DFT results

With r2SCAN meta-GGA, we obtain for CoLu (space group Pm-3m) a unit-cell volume (2 atoms) of 35.18 Å³.

With r2SCAN meta-GGA, we obtain for GaIn3AlN5 (space group Imm2) a unit-cell volume of 271.1 Å³ and a number of atoms in the cell of 20.

With WC, we obtain for BaSr2CdTe4 (space group P2/m) a unit-cell volume (8 atoms) of 281.8 Å³ and a volume per atom of 35.22 Å³.

Calculations on rhombohedral Bi2Se3 with r2SCAN+rVV10 yield a unit-cell volume (hexagonal axes, 15 atoms) of 436.7 Å³ and a volume per atom of 29.11 Å³.